First-principles data

1. orthorhombic AuGe4 (Ccce): PBEsol unit cell volume (Z = 4) 373.0 Å³
2. tetragonal LiNaO (P4/nmm): SevenNet-l3i5+D3(BJ) (machine-learned potential) unit cell volume 70.77 Å³, number of atoms in the cell 6
3. orthorhombic iron(IV) fluoride (Fdd2): r2SCAN+U+rVV10 unit cell volume (Z = 8) 463.2 Å³
4. Ti2NbVO8 (C2/m): PBE unit cell volume (24 atoms) 262.1 Å³
5. rhombohedral Y2CBr2 (R-3m): rev-vdW-DF2 unit cell volume (hexagonal axes) 354.3 Å³, number of atoms in the cell 15
6. hexagonal Ti2SeS (P-6m2): r2SCAN unit cell volume 63.76 Å³, number of atoms in the cell 4
7. tetragonal LaGeAl3 (I4mm): LDA unit cell volume (10 atoms) 197.5 Å³
8. cubic Nb6AuPb (Pm-3): r2SCAN unit cell volume (Z = 1) 147.4 Å³
9. orthorhombic GeSiO4 (Cmmm): PBEsol unit cell volume 104.4 Å³, number of formula units Z 2, volume per atom 8.701 Å³
10. orthorhombic HfTiW2Si4 (Pmm2): PBEsol unit cell volume 122.4 Å³, number of formula units Z 1
11. rhombohedral Sc2AlBiO6 (R3): MACE-MPA-0 (machine-learned potential) unit cell volume (hexagonal axes) 368.0 Å³, number of formula units Z 3
12. Co2NbGa (Fm-3m): r2SCAN unit cell volume (16 atoms) 207.8 Å³
13. orthorhombic VNiZn (Imm2): PET-OMat-S (machine-learned potential) unit cell volume (Z = 2) 74.88 Å³, volume per atom 12.48 Å³
14. Ba2SrAu (P4/mmm): HSE06 unit cell volume 184.7 Å³, number of atoms in the cell 4
15. monoclinic CdHgSe2 (Cm): LDA+U unit cell volume 444.6 Å³, number of formula units Z 4, volume per atom 27.79 Å³
16. orthorhombic Sc3AlSi2 (Immm): r2SCAN+rVV10 unit cell volume (12 atoms) 223.8 Å³, volume per atom 18.65 Å³
17. trigonal LiHf2Rh3 (P-3m1): PBEsol unit cell volume (Z = 1) 92.64 Å³, volume per atom 15.44 Å³
18. Hf3Te2 (I4/mmm): LDA unit cell volume 232.1 Å³, number of formula units Z 2
19. MgCdZn2Se4 (P-42m): SevenNet-0 (machine-learned potential) unit cell volume 207.6 Å³, number of atoms in the cell 8
20. orthorhombic Zn4SeS2Te (Amm2): PBEsol unit cell volume 353.3 Å³, number of formula units Z 2
21. orthorhombic dicobalt trioxide (Pbca): r2SCAN+U unit cell volume (Z = 8) 334.0 Å³
22. trigonal Ge4Si3C (P3m1): r2SCAN unit cell volume (Z = 1) 152.4 Å³
23. cubic Nb3As (Pm-3n): HISS unit cell volume (8 atoms) 131.8 Å³
24. triclinic Lu4Sc2IrO12 (P1): r2SCAN+D3(BJ) unit cell volume (Z = 1) 231.1 Å³
25. NiAu2 (I4/mmm): PBEsol (remark: doubtful: it relaxed to a cell whose proportions differ from the given one's by over 8%) unit cell volume 88.57 Å³, number of formula units Z 2, volume per atom 14.76 Å³
26. GdRhBr6 (C2): r2SCAN+rVV10 unit cell volume (Z = 2) 477.1 Å³, volume per atom 29.82 Å³
27. cubic LaMn3V4O12 (Im-3): r2SCAN+U unit cell volume (Z = 2) 419.6 Å³
28. HfS2 (P63mc): r2SCAN+rVV10 unit cell volume (6 atoms) 135.8 Å³
29. hexagonal CsBeP (P-6m2): r2SCAN unit cell volume 73.07 Å³, number of formula units Z 1
30. tetragonal K2IClF2 (I4mm): PET-MAD-S 1.6 (machine-learned potential) unit cell volume (12 atoms) 301.0 Å³
31. tetragonal lead(II) chromate (I41/amd): r2SCAN unit cell volume 374.9 Å³, number of atoms in the cell 24
32. tetragonal perovskite potassium metaniobate: PBE unit cell volume (5 atoms) 68.36 Å³